Simulation summary

## TlAgZrTeSeS (space group P21/m)
r2SCAN+rVV10 results
sulfur electric field gradient (Vzz): -1.72 ×10²¹ V/m²
sulfur electric field gradient (EFG) asymmetry parameter: 0.43
S quadrupolar coupling constant CQ (absolute value): 2.89 MHz
highest ν_NQR(S): 1.49 MHz

## Sr2HfNbO6 (space group C2/m)
DFT-r2SCAN results
strontium electric field gradient (Vzz): -3.04 ×10²¹ V/m²
strontium electric field gradient (EFG) asymmetry parameter: 0.45
Sr quadrupolar coupling constant CQ (absolute value): 22.4 MHz
highest ν_NQR(Sr): 3.67 MHz
hafnium electric field gradient (Vzz): -2.95 ×10²¹ V/m²
hafnium electric field gradient (EFG) asymmetry parameter: 0.40

## Ni2IrSb6 (space group P-31m)
DFT-r2SCAN results
nickel electric field gradient (Vzz): 1.14 ×10²¹ V/m²
nickel electric field gradient (EFG) asymmetry parameter: 0.00
Ni quadrupolar coupling constant CQ (absolute value): 4.48 MHz
highest ν_NQR(Ni): 2.24 MHz
antimony electric field gradient (Vzz): 20.2 ×10²¹ V/m²
antimony electric field gradient (EFG) asymmetry parameter: 0.29

## Y3Co7B2 (space group R-3m)
DFT-r2SCAN results
boron electric field gradient (Vzz): -0.36 ×10²¹ V/m²
boron electric field gradient (EFG) asymmetry parameter: 0.00
B quadrupolar coupling constant CQ (absolute value): 0.355 MHz
highest ν_NQR(B): 0.177 MHz

## Ba2Ga2As2P (space group C2/m)
r2SCAN+rVV10 results
phosphorus electric field gradient (Vzz): 7.86 ×10²¹ V/m²
phosphorus electric field gradient (EFG) asymmetry parameter: 0.19

## RbGdHgSe3 (space group Cmcm)
r2SCAN+rVV10 results
rubidium electric field gradient (Vzz): 1.20 ×10²¹ V/m²
Rb quadrupolar coupling constant CQ (absolute value): 3.86 MHz
highest ν_NQR(Rb): 1.95 MHz
gadolinium electric field gradient (Vzz): 7.99 ×10²¹ V/m²

## Na3CeBi3Se8 (space group R-3m)
r2SCAN+rVV10 results
sodium electric field gradient (Vzz): -0.096 ×10²¹ V/m²
sodium electric field gradient (EFG) asymmetry parameter: 0.80
Na quadrupolar coupling constant CQ (absolute value): 0.242 MHz
highest ν_NQR(Na): 0.134 MHz
cerium electric field gradient (Vzz): 3.03 ×10²¹ V/m²
cerium electric field gradient (EFG) asymmetry parameter: 0.00

## BiSbTe3 (space group P2/m)
r2SCAN+rVV10 results
bismuth electric field gradient (Vzz): 4.73 ×10²¹ V/m²
bismuth electric field gradient (EFG) asymmetry parameter: 0.13
Bi quadrupolar coupling constant CQ (absolute value): 48.3 MHz
highest ν_NQR(Bi): 8.04 MHz

## Ca2Ir3ZnGe4 (space group P-4m2)
DFT-r2SCAN results
calcium electric field gradient (Vzz): 1.54 ×10²¹ V/m²
calcium electric field gradient (EFG) asymmetry parameter: 0.36
Ca quadrupolar coupling constant CQ (absolute value): 1.52 MHz
highest ν_NQR(Ca): 0.320 MHz
zinc electric field gradient (Vzz): 2.23 ×10²¹ V/m²
zinc electric field gradient (EFG) asymmetry parameter: 0.00

## LaNi2Al (space group R-3m)
DFT-r2SCAN results
lanthanum electric field gradient (Vzz): -10.6 ×10²¹ V/m²
lanthanum electric field gradient (EFG) asymmetry parameter: 0.00
La quadrupolar coupling constant CQ (absolute value): 52.9 MHz
highest ν_NQR(La): 11.3 MHz
nickel electric field gradient (Vzz): 5.82 ×10²¹ V/m²
nickel electric field gradient (EFG) asymmetry parameter: 0.00

## Mg4PdAl (space group I422)
DFT-r2SCAN results
magnesium electric field gradient (Vzz): -1.33 ×10²¹ V/m²
magnesium electric field gradient (EFG) asymmetry parameter: 0.86
Mg quadrupolar coupling constant CQ (absolute value): 6.38 MHz
highest ν_NQR(Mg): 1.73 MHz
palladium electric field gradient (Vzz): -3.55 ×10²¹ V/m²
palladium electric field gradient (EFG) asymmetry parameter: 0.00

## CaAg2SnF8 (space group P2/m)
DFT-r2SCAN results
tin electric field gradient (Vzz): 13.4 ×10²¹ V/m²
tin electric field gradient (EFG) asymmetry parameter: 0.12

## Sr2LaPtO6 (space group P21/c)
DFT-r2SCAN results
strontium electric field gradient (Vzz): -4.30 ×10²¹ V/m²
strontium electric field gradient (EFG) asymmetry parameter: 0.40
Sr quadrupolar coupling constant CQ (absolute value): 31.7 MHz
highest ν_NQR(Sr): 5.22 MHz
lanthanum electric field gradient (Vzz): 4.67 ×10²¹ V/m²
lanthanum electric field gradient (EFG) asymmetry parameter: 0.49

## RbPd2O3 (space group R-3m)
DFT-r2SCAN results
rubidium electric field gradient (Vzz): -10.4 ×10²¹ V/m²
rubidium electric field gradient (EFG) asymmetry parameter: 0.00
Rb quadrupolar coupling constant CQ (absolute value): 33.6 MHz
highest ν_NQR(Rb): 16.8 MHz
oxygen electric field gradient (Vzz): -4.69 ×10²¹ V/m²
oxygen electric field gradient (EFG) asymmetry parameter: 1

## LaPdPt3B (space group P6/mmm)
DFT-r2SCAN results
palladium electric field gradient (Vzz): -7.70 ×10²¹ V/m²
palladium electric field gradient (EFG) asymmetry parameter: 0.00
Pd quadrupolar coupling constant CQ (absolute value): 123 MHz
highest ν_NQR(Pd): 36.8 MHz
boron electric field gradient (EFG) asymmetry parameter: 0.00

## K4NaHg3F12 (space group Im-3m)
DFT-r2SCAN results
potassium electric field gradient (Vzz): -0.62 ×10²¹ V/m²
potassium electric field gradient (EFG) asymmetry parameter: 0.00
K quadrupolar coupling constant CQ (absolute value): 0.899 MHz
highest ν_NQR(K): 0.450 MHz
sodium electric field gradient (Vzz): 0.00 ×10²¹ V/m²